Computed values

Y4Sc2AlInN8 (#6) was studied in PET-OMat-S (machine-learned potential), where its volume of the conventional unit cell equals 206.8 Å³ and its number of formula units Z equals 1.

NbRu (#187) was studied in SevenNet-0 (machine-learned potential), where its unit-cell volume equals 32.48 Å³ and its number of atoms in the cell equals 2.

Sr2IrIn6 (#164) was studied in r2SCAN, where its volume of the unit cell equals 232.7 Å³, its number of atoms in the cell equals 9 and its volume per atom equals 25.86 Å³.

Within HSE06, Ta2Nb7 (#12) is found to have a volume of the conventional unit cell (18 atoms) of 322.1 Å³.

Within r2SCAN, Sc2Ni2Pb (Cmmm) is found to have a volume of the unit cell (10 atoms) of 179.3 Å³.

LaReSi (P4/nmm) was studied in PBEsol, where its unit-cell volume (Z = 2) equals 124.7 Å³.

Within PBEsol, RbKSe (#131) is found to have a unit cell volume (6 atoms) of 237.5 Å³ and a volume per atom of 39.59 Å³.

Cr3Rh4 (#139) was studied in PET-OMat-S (machine-learned potential), where its unit-cell volume (14 atoms) equals 183.4 Å³.

Within PET-OMat-S (machine-learned potential), La2C (#164) is found to have a volume of the unit cell of 82.54 Å³ and a number of formula units Z of 1.

Sn2Si3Ge5 (#5) was studied in GFN1-xTB (tight binding), where its cell volume equals 494.1 Å³, its number of formula units Z equals 2 and its volume per atom equals 24.71 Å³.

Within PBEsol, Y2AlSnSi2 (#2) is found to have a unit cell volume (6 atoms) of 123.3 Å³.

Sr12(O2)13 (#2) was studied in r2SCAN, where its unit cell volume (Z = 1) equals 550.6 Å³.

B5AlN4As2 (#156) was studied in r2SCAN, where its volume of the conventional unit cell (12 atoms) equals 110.7 Å³.

Within HSE06, MgWS4 (#13) is found to have a conventional cell volume of 245.2 Å³, a number of formula units Z of 2 and a volume per atom of 20.43 Å³.

Within GFN1-xTB (tight binding), SnSi3 (#164) is found to have a unit cell volume of 193.0 Å³ and a number of formula units Z of 2.

Within r2SCAN, Ho2Os2Al (#71) is found to have a volume of the unit cell of 201.4 Å³, a number of formula units Z of 2 and a volume per atom of 20.14 Å³.

RbAlO2 (rubidium aluminate) (#227) was studied in RPBE, where its conventional cell volume equals 552.9 Å³ and its number of atoms in the cell equals 32.

Within rev-vdW-DF2, Hf5S6Te4 (#156) is found to have a conventional cell volume of 376.3 Å³ and a number of formula units Z of 1.

Within PET-OMat-S (machine-learned potential), BaRu3Ni2 (P6/mmm) is found to have a unit cell volume of 102.4 Å³ and a number of atoms in the cell of 6.

C19H18N2O (#2) was studied in r2SCAN+rVV10, where its cell volume equals 720.8 Å³ and its number of atoms in the cell equals 80.

Hf3NbO (#166) was studied in PBEsol, where its unit-cell volume (hexagonal axes, Z = 3) equals 256.1 Å³ and its volume per atom equals 17.07 Å³.

Zr10AlPb6Sn (#162) was studied in PBEsol, where its unit cell volume equals 396.3 Å³, its number of formula units Z equals 1 and its volume per atom equals 22.01 Å³.

Within r2SCAN, AlGaSSe2 (#9) is found to have a unit cell volume (20 atoms) of 485.8 Å³.

Within r2SCAN, NaBi2Cl3 (#191) is found to have a unit-cell volume of 163.3 Å³, a number of atoms in the cell of 6 and a volume per atom of 27.22 Å³.